Simulation summary

Crystal & Space group & Theory & Remark & Result \\
\hline
MgZnPbSnS4 & P2/m & r²SCAN & - & average distance from Mg to its 6 nearest neighbors 2.654 angstrom; average distance from Zn to its 6 nearest neighbors 2.602 angstrom \\
Si & Cmcm & r2SCAN shifted to the HSE06 gap & - & calculated E_onset − Eg 0.37 eV; direct absorption edge (α = 10 μm⁻¹) 2.85 eV; direct-transition absorption coefficient α(589 nm) 0.33 per μm; ideal solar cell efficiency for a 0.5 μm thick absorber with direct absorption only 15.7 % \\
tetragonal Cs5AuI4 & I4/mmm & GGA-PBEsol & - & V/N 54.0 Å³/atom \\
tetragonal LiCd2InS4 & I-42m & r²SCAN & - & conduction-band effective mass 0.24 m0 \\
cubic Zr6ZnSn & Fm-3m & r²SCAN & - & relative mass taken up as H2 in the first step 0.51 % \\
monoclinic Sm2Mn3Sb4S12 & C2/m & r2SCAN0 & 4f moments left out & spin moment at the Mn site 4.42 μ_B \\
SrCmIO6 & P-31c & r2SCAN shifted to the HSE06 gap & - & RI at 589 nm (polarization ⊥ c) 1.90; real part of the refractive index for E ∥ c at 589 nm 1.79 \\
rhombohedral FrFe(CO3)2 & R-3 & r2SCAN+U & - & hull distance 0.0 meV per atom; density ρ 4.57 g/cm3; E_form (SOC) -1.716 eV/atom \\
monoclinic Sr6Bi2AsS & P21/c & r2SCAN+rVV10 & - & bandgap calculated with spin–orbit coupling (SOC) 0.00 eV \\
monoclinic TlAsSe2 & P21/c & revPBE+D3 & - & formation energy per atom -0.22 eV/atom \\
rhombohedral Hf2Al4C5 & R-3m & r2SCAN+D4 & - & incompressibility 201 GPa \\
orthorhombic La2AuN & Cmcm & r²SCAN & - & single-crystal elastic constant C44 28.2 GPa; single-crystal elastic constant C55 38.5 GPa; single-crystal elastic constant C66 19.4 GPa \\